Computed values

We ran r2SCAN+rVV10 on hexagonal AuSn(101̄0) on orthorhombic SiSe₂(110) (remark: this method failed a lab check: work of separation) and found that its W_sep is 0.303 J/m2.
We ran DFT (r2SCAN) on PdO₂ (space group P4₂/mnm) and found that its average volume of palladium atoms by Bader partitioning is 10.9 Å³ and its average volume of oxygen atoms by Bader partitioning is 10.6 Å³.
We ran DFT-PBEsol on LaPd₂GeSi (space group I4mm) and found that its C33 is 189.1 GPa, its C44 is 63.96 GPa, its ν_VRH is 0.320, its longitudinal sound velocity v_l (polycrystalline) is 4.870 km s⁻¹, its polycrystalline shear wave velocity is 2.507 km s⁻¹ and its elastic Debye temperature θ_D is 316.8 K.
We ran DFT (r2SCAN) on La₃Zn₂Ga (space group P4/mmm) and found that its d ln M/d ln V is 3.88 and its hydrostatic bulk modulus is 49.8 GPa.
We ran MGGAC on SnSiO₃ (space group Cmcm) (remark: doubtful) and found that its effective mass of electrons is 0.33 mₑ.
We ran r2SCAN+rVV10 on CsAg₂Zn₂AsTe₂ (space group P4̄m2) and found that its E_form is -0.40 eV atom⁻¹.
When MgPdPtSn (space group F4̄3m) is calculated with DFT (r2SCAN), the single-crystal elastic constant C11 is 159 GPa, the single-crystal elastic constant C12 is 131 GPa and the single-crystal elastic constant C44 is 68.6 GPa.
We ran r2SCAN with HSE06's shift on amorphous Ge25Te38Se37 (remark: a learned potential made the glass) and found that its n (λ = 1550 nm) is 3.207.